DFT results

Formula & Symmetry & Theory & Result \\
\hline
trigonal palladium(II) metaarsenate & P-31m, #162 & r²SCAN & unit cell volume 95.13 Å³; number of formula units Z 1 \\
CrF2 & P21/c & r2SCANh & unit cell volume 77.76 Å³; number of atoms in the cell 6 \\
triclinic vanadium(V) oxide arsenate & P-1, #2 & PBE+D3(BJ) & unit cell volume (14 atoms) 210.3 Å³ \\
TiTaMo2 & Pmmm & EAM (force field) & unit cell volume (Z = 1) 66.21 Å³; volume per atom 16.55 Å³ \\
tetragonal BaCaIrO4 & I4mm, #107 & MACE-MPA-0 (machine-learned potential) & unit cell volume 202.9 Å³; number of atoms in the cell 14 \\
trigonal Ca2MgTe3 & P-3m1, #164 & r²SCAN & volume of the conventional unit cell (6 atoms) 182.5 Å³ \\
orthorhombic Rh2InSn3 & Fmm2, #42 & r²SCAN & volume of the unit cell 472.0 Å³; number of atoms in the cell 24 \\
trigonal TlPt2Se3 & P-3m1, #164 & HSE & conventional cell volume (Z = 2) 283.4 Å³; volume per atom 23.62 Å³ \\
SrCaNI & P63mc & r2SCAN+D4 & unit-cell volume 196.6 Å³; number of atoms in the cell 8 \\
orthorhombic La2AgMnSe5 & Cmcm, #63 & r²SCAN & unit cell volume (36 atoms) 875.2 Å³ \\
cubic Ti3Sb & - & GGA-PBE & conventional cell volume (8 atoms) 142.0 Å³ \\
tetragonal Tl2CdSnS4 & I-42m, #121 & r²SCAN & cell volume V 419.2 Å³; number of atoms in the cell 16; volume per atom 26.20 Å³ \\
tetragonal TiMoCu & P4/nmm, #129 & AM05 & cell volume V (6 atoms) 85.06 Å³; volume per atom 14.18 Å³ \\
B1 magnesium telluride & - & PBE+D3 & unit-cell volume 213.7 Å³; number of atoms in the cell 8 \\
monoclinic LaHfCoSi & P21/m, #11 & r²SCAN & volume of the conventional unit cell (Z = 4) 329.9 Å³; volume per atom 20.62 Å³ \\
tetragonal Ag2HgSiSe4 & I-42m, #121 & GGA-PBEsol & cell volume (16 atoms) 401.7 Å³ \\
orthorhombic KNaAl2O(AsO4)2 & Pnma, #62 & r²SCAN & unit-cell volume (Z = 4) 771.6 Å³ \\
monoclinic ZrTaS2Se2 & Pm, #6 & rev-vdW-DF2 & conventional cell volume (6 atoms) 131.2 Å³ \\
orthorhombic Ti3Nb3Pt2 & Pmm2, #25 & r2SCAN+D3(BJ)-ATM & cell volume V 131.5 Å³; number of atoms in the cell 8 \\
hexagonal In2SeS & P63mc, #186 & PBEsol+D3 & unit-cell volume 215.5 Å³; number of formula units Z 2; volume per atom 26.94 Å³ \\
α-nickel monosulfide & - & LDA & unit cell volume 49.60 Å³; number of formula units Z 2 \\
tetragonal Cu2AlGaSe4 & I-4, #82 & MACE-MPA-0 (machine-learned potential) & cell volume V (16 atoms) 359.4 Å³; volume per atom 22.46 Å³ \\
monoclinic C24H16S2 & P21, #4 & rVV10 & unit cell volume 838.0 Å³; number of atoms in the cell 84; volume per atom 9.976 Å³ \\
cubic Cu6IrO8Cl & Fm-3m, #225 & r²SCAN & unit cell volume 739.8 Å³; number of atoms in the cell 64; volume per atom 11.56 Å³ \\
Hf2Pt2S3Se5 & P3m1 & PET-MAD-S 1.6+D3(BJ) (machine-learned potential) & volume of the conventional unit cell 265.4 Å³; number of formula units Z 1 \\
cubic CsO4Cl & F-43m, #216 & GGA-PBE & cell volume (24 atoms) 528.2 Å³ \\
tetragonal ScPt5As & P4/mmm, #123 & GGA-PBEsol & unit cell volume (Z = 1) 111.5 Å³ \\
orthorhombic BaCaTi2O6 & Pmm2, #25 & HSE & unit-cell volume 121.9 Å³; number of formula units Z 1 \\
orthorhombic ZrNb3O8 & C222, #21 & GGA-PBE & conventional cell volume 308.7 Å³; number of formula units Z 2; volume per atom 12.86 Å³ \\
Mn2Co4In3Ga3 & I4/mmm & GGA-PBEsol & cell volume V (24 atoms) 326.2 Å³ \\
monoclinic Ca2AlTiO5 & Cc, #9 & r2SCAN+U & conventional cell volume 446.4 Å³; number of formula units Z 4; volume per atom 12.40 Å³ \\
orthorhombic Zn2NI & Pnma, #62 & r²SCAN & unit cell volume (16 atoms) 317.1 Å³; volume per atom 19.82 Å³ \\